Simulation summary

| Crystal | Symmetry | Functional | Remark | Result |
|---|---|---|---|---|
| Hg4STe3 | Pmm2 | GGA-PBEsol | - | volume of the conventional unit cell 256.1 Å³; number of formula units Z 1; volume per atom 32.01 Å³ |
| technetium(VI) oxide | Pm-3m | r2SCAN meta-GGA | - | volume of the conventional unit cell (4 atoms) 51.96 Å³ |
| La3AlO6 | Pm | GGA-PBEsol | doubtful: it relaxed to a cell whose proportions differ from the given one's by over 8% | volume of the conventional unit cell (Z = 1) 144.3 Å³ |
| BaCuTaTe4 (barium copper tantalum telluride) | I222 | r2SCAN meta-GGA | - | volume of the conventional unit cell (Z = 2) 496.4 Å³; volume per atom 35.46 Å³ |
| Cu-Sn-Pb compound Cu6SnPb | Pmm2 | GGA-PBEsol | - | volume of the conventional unit cell 115.5 Å³; number of atoms in the cell 8; volume per atom 14.44 Å³ |
| InGaMgO4 | R3m | MACE-MPA-0 (machine-learned potential) | - | volume of the conventional unit cell (hexagonal axes) 253.6 Å³; number of atoms in the cell 21 |
| Mg32PtV7O40 (magnesium platinum vanadium oxide) | P2/m | r2SCAN+U | - | volume of the conventional unit cell (Z = 1) 765.6 Å³ |
| Ti2GaO (titanium gallium oxide) | P63/mmc | r2SCAN+rVV10 | - | volume of the conventional unit cell (8 atoms) 100.8 Å³ |
| MgTe | F-43m | r2SCAN meta-GGA | - | volume of the conventional unit cell (8 atoms) 270.5 Å³ |
| Ti2TlC MAX phase | - | r2SCAN meta-GGA | - | volume of the conventional unit cell 122.2 Å³; number of atoms in the cell 8; volume per atom 15.27 Å³ |
| Sc4Se3Te3 | C2 | PET-OMAD-S (machine-learned potential) | - | volume of the conventional unit cell 505.5 Å³; number of atoms in the cell 20 |
| Ga4PN3 | P-43m | PET-OMAD-S (machine-learned potential) | - | volume of the conventional unit cell (Z = 1) 106.7 Å³; volume per atom 13.34 Å³ |